## Sc2FeGa3 in P63/mmc
r2SCAN results
Fermi-level density of states: 0.62 per eV per atom

## Al4In3P2As5 in Cm, no. 8, neutral P antisite on the As site (P_As) (site 4 of 5), 42-atom host supercell, chemical potentials taken from the elemental phases
PET-OMat-S (machine-learned potential) results
defect formation energy: -0.17 eV

## Cs4PuS4 in I-42m
r2SCAN+rVV10 results
cell volume per atom: 39.3 Å3/atom

## mercurous sulfate in P2/c, no. 13
r2SCAN+rVV10 results
remark: without LO-TO splitting
highest-frequency Γ mode without LO–TO splitting: 1184 cm⁻¹

## CaMg8Rh4 in I4/mmm
r2SCAN results
hyperbolic window width: 0.00 eV
mean interband ε″ (800–2500 nm): 27

## Au3Y8Te4Se in R-3m, no. 166
r2SCAN+rVV10 results
ε2^inter(3 eV): 7.0
ε2^inter(5 eV): 6.5

## Hf4Y3LaO14 in R-3m, no. 166, (0001)-plane biaxial strain: -1%
TPSSh results
calculated minimum direct band gap: 4.616 eV

## Y2RuAuC in P4/mmm
r2SCAN results
rigidity modulus: 59.6 GPa
Young's modulus E: 154 GPa
Poisson ratio (ν): 0.30
mass per unit volume: 8.48 g/cm3
bulk modulus (K): 120 GPa
Ranganathan–Ostoja-Starzewski anisotropy index: 1.8

## IrCuTeO6 in P-31c, no. 163
r2SCAN results
electronic density of states N(EF) with SO coupling: 0.46 per eV per atom

## C10H10N4PtS4 in P-1, no. 2
r2SCAN+rVV10 results
energy above hull (E_hull): 247 meV per atom
crystal binding energy relative to isolated atoms: 4.75 eV/atom
mass per unit volume: 2.42 g/cm3
spin-orbit-corrected formation energy per atom: 0.017 eV/atom

## NiNb2S5 in Cmcm, no. 63
r2SCAN+rVV10 results
Ni–S nearest-neighbor distance: 2.19 Å
Nb–S nearest-neighbor distance: 2.43 Å

## AlTi2NbB in P4/mmm, no. 123
PET-MAD-S 1.6 (machine-learned potential) results
lowest zone-center optical phonon frequency (negative if imaginary): 190.0 cm⁻¹